First-principles data

AgCuAl2Te4 (space group I-42m, no. 121)
functional: PBE0
conventional cell volume (16 atoms): 465.4 Å³
volume per atom: 29.08 Å³

HgZnS2 (space group R3m, no. 160)
functional: r2SCAN+rVV10
cell volume (hexagonal axes): 267.2 Å³
number of formula units Z: 3
volume per atom: 22.27 Å³